Computed values

1. tetragonal Ti4MnRh (P4/mmm): r2SCAN Vzz(Mn) 1.39 ×10²¹ V/m², Mn-site field-gradient asymmetry parameter 0.00, magnitude of the Mn quadrupole coupling constant 11.1 MHz, highest NQR transition frequency for Mn 3.32 MHz, Vzz(Rh) -1.39 ×10²¹ V/m², Rh-site field-gradient asymmetry parameter 0.00